Simulation summary

Crystal	Space group	Method	Result
hexagonal RuTiP	P-62m, #189	r2SCAN meta-GGA	Fermi-level DOS projected onto Ti 3d orbitals (per eV per Ti atom) 1.51; Fermi-level DOS projected onto Ru 4d orbitals (per eV per Ru atom) 0.83; Fermi-level DOS projected onto P 3p orbitals (per eV per P atom) 0.19
orthorhombic Ag3LaCa	Cmcm, #63	r2SCAN meta-GGA	Fermi-level DOS projected onto Ca 3d orbitals (per eV per Ca atom) 0.53; Fermi-level DOS projected onto La 5d orbitals (per eV per La atom) 1.34; Fermi-level DOS projected onto La 4f orbitals (per eV per La atom) 0.15; Fermi-level DOS projected onto Ag 4d orbitals (per eV per Ag atom) 0.036
orthorhombic CrScTe4	Imma, #74	r2SCAN+rVV10	Fermi-level DOS projected onto Sc 3d orbitals (per eV per Sc atom) 0.15; Fermi-level DOS projected onto Cr 3d orbitals (per eV per Cr atom) 0.24; Fermi-level DOS projected onto Te 5s orbitals (per eV per Te atom) 0.007; Fermi-level DOS projected onto Te 5p orbitals (per eV per Te atom) 0.42
rhombohedral Cu2PtLa	R3m, #160	r2SCAN meta-GGA	Fermi-level DOS projected onto La 5d orbitals (per eV per La atom) 0.57; Fermi-level DOS projected onto La 4f orbitals (per eV per La atom) 0.061; Fermi-level DOS projected onto Pt 5d orbitals (per eV per Pt atom) 0.18; Fermi-level DOS projected onto Cu 3d orbitals (per eV per Cu atom) 0.10
LaMnRuAs2	I-4m2	r2SCAN meta-GGA	Fermi-level DOS projected onto La 5d orbitals (per eV per La atom) 0.36; Fermi-level DOS projected onto La 4f orbitals (per eV per La atom) 0.11; Fermi-level DOS projected onto Mn 3d orbitals (per eV per Mn atom) 0.29; Fermi-level DOS projected onto Ru 4d orbitals (per eV per Ru atom) 0.83; Fermi-level DOS projected onto As 4s orbitals (per eV per As atom) 0.022; Fermi-level DOS projected onto As 4p orbitals (per eV per As atom) 0.24
tetragonal AgPt2PdB	P4/mmm, #123	r2SCAN meta-GGA	Fermi-level DOS projected onto Pd 4d orbitals (per eV per Pd atom) 0.14; Fermi-level DOS projected onto Pt 5d orbitals (per eV per Pt atom) 0.079; Fermi-level DOS projected onto Ag 4d orbitals (per eV per Ag atom) 0.014; Fermi-level DOS projected onto B 2p orbitals (per eV per B atom) 0.069
hexagonal V6YGe6	P6/mmm, #191	r2SCAN meta-GGA	Fermi-level DOS projected onto Y 4d orbitals (per eV per Y atom) 0.10; Fermi-level DOS projected onto V 3d orbitals (per eV per V atom) 0.50; Fermi-level DOS projected onto Ge 4s orbitals (per eV per Ge atom) 0.005; Fermi-level DOS projected onto Ge 4p orbitals (per eV per Ge atom) 0.057
tetragonal Ni2SmSi2	I4/mmm, #139	r2SCAN meta-GGA	Fermi-level DOS projected onto Sm 5d orbitals (per eV per Sm atom) 0.67; Fermi-level DOS projected onto Ni 3d orbitals (per eV per Ni atom) 0.73; Fermi-level DOS projected onto Si 3p orbitals (per eV per Si atom) 0.32
YPdZn	Pnma	r2SCAN meta-GGA	Fermi-level DOS projected onto Y 4d orbitals (per eV per Y atom) 0.75; Fermi-level DOS projected onto Pd 4d orbitals (per eV per Pd atom) 0.12; Fermi-level DOS projected onto Zn 3d orbitals (per eV per Zn atom) 0.007
tetragonal Rh4ScCa2Sb3	P-4m2, #115	r2SCAN meta-GGA	Fermi-level DOS projected onto Ca 3d orbitals (per eV per Ca atom) 0.33; Fermi-level DOS projected onto Sc 3d orbitals (per eV per Sc atom) 0.60; Fermi-level DOS projected onto Rh 4d orbitals (per eV per Rh atom) 0.51; Fermi-level DOS projected onto Sb 5s orbitals (per eV per Sb atom) 0.028; Fermi-level DOS projected onto Sb 5p orbitals (per eV per Sb atom) 0.43
orthorhombic Ir5MgSc6	Immm, #71	r2SCAN meta-GGA	Fermi-level DOS projected onto Sc 3d orbitals (per eV per Sc atom) 0.30; Fermi-level DOS projected onto Ir 5d orbitals (per eV per Ir atom) 0.15
Sc2CrFeSi2C	Cm	r2SCAN meta-GGA	Fermi-level DOS projected onto Sc 3d orbitals (per eV per Sc atom) 0.47; Fermi-level DOS projected onto Cr 3d orbitals (per eV per Cr atom) 0.82; Fermi-level DOS projected onto Fe 3d orbitals (per eV per Fe atom) 0.59; Fermi-level DOS projected onto Si 3p orbitals (per eV per Si atom) 0.13; Fermi-level DOS projected onto C 2p orbitals (per eV per C atom) 0.13